1. NaPt$_2$S$_3$ (No. 186): r²SCAN with the gap of HSE06, with independent particles film's extinction coefficient k at 193 nm 1.14, film's refractive index n at 193 nm 2.18
2. CuLa$_3$S$_7$Zr (No. 173): r²SCAN energy of formation -2.09 eV/atom